Simulation summary

Crystal; Space group; System; Method; Remark; Formation energy [eV]
ZnIn2Se4; I-4; neutral Se vacancy, Se-rich; r2SCAN+rVV10; -; 2.2
InGeTe; R-3m; neutral vacancy on the In sublattice (VIn), In-rich growth conditions; r2SCAN+rVV10; -; 2.2
Ca2VO3; Immm; neutral vacancy on the O sublattice (v(O)) (site 1 of 2), pure-element reservoirs, 36-atom supercell; r2SCAN+D3(BJ); doubtful: it includes the strain energy of another functional's geometry; 6.6
LaPt4Zn; F-43m; neutral N interstitial, 24-atom cell, from the pure elements; SevenNet-l3i5 (machine-learned potential); -; 1.0
MoRu2Ni; P4/mmm; neutral Mo-on-Ni antisite, 32-atom cell, from the pure elements; MACE-MPA-0 (machine-learned potential); -; 0.7
Sc2GeTe4; C2/m; neutral vacancy on the Te sublattice (VTe), Te-rich growth conditions; r2SCAN+rVV10; -; 2.9
Sc4AuGa3; Pmm2; neutral Ga-on-Sc antisite (next to 2 Au and 5 Ga), 32-atom cell, from the pure elements; PET-OMat-S (machine-learned potential); -; 1.1
IrPd3Al4; R3; neutral vacancy on the Ir sublattice (VIr), pure-element reservoirs, 32-atom supercell; DFT-LDA; doubtful: it includes the strain energy of another functional's geometry; 2.3
B6P3AsSb2; Cm; neutral As self-interstitial (As(i)), pure-element reservoirs, 36-atom supercell; HSE; doubtful: it includes the strain energy of another functional's geometry; 6.4
In5Sn2; C2/m; neutral interstitial H (H(i)), supercell size: 28 atoms, chemical potential limit: In-rich; r²SCAN; -; 0.7
V3C; Pmmn; neutral C interstitial, 32-atom cell, C-rich; GGA-PBEsol; -; -0.3
HfTaSe2Te2; P-1; neutral Te-on-Se antisite (TeSe) (next to 2 Hf and 1 Ta), pure-element reservoirs, 24-atom supercell; rVV10; doubtful: it relaxed to a cell whose proportions differ from the given one's by over 8%; 0.8
Ba2TiRuO6; P4/mmm; neutral Ru-on-Ti antisite, 40-atom cell, from the pure elements; r²SCAN; -; 6.9
CuAsO2; -; neutral vacancy on the Cu sublattice (VCu) in a sheet, pure-element reservoirs, 32-atom supercell; DFT-LDA; doubtful: it includes the strain energy of another functional's geometry; 0.5